At the r²SCAN level, CoMgY4 [No. 216] shows a root-mean-square band velocity at EF of 0.92 10⁵ m/s, an a-axis plasma energy ħω_p of 0.84 eV, a plasma frequency along the b axis of 0.84 eV and a plasma energy along the c direction of 0.84 eV.